| Compound | Space group | Method | Result |
|---|---|---|---|
| V2MoMn | #216 | SevenNet-0 (machine-learned potential) | elastic constant C11 257.2 GPa; elastic constant C12 180.3 GPa; elastic constant C44 -2.73 GPa |
| BaAl5 | #191 | PET-OMat-S (machine-learned potential) | elastic constant C11 85.50 GPa; elastic constant C12 56.67 GPa; elastic constant C13 16.34 GPa; elastic constant C33 92.31 GPa; elastic constant C44 -13.56 GPa |
| MgSn2WO6 | #146 | PBEsol | elastic constant C11 151.7 GPa; elastic constant C12 113.5 GPa; elastic constant C13 36.60 GPa; elastic constant C33 119.3 GPa; elastic constant C44 28.64 GPa |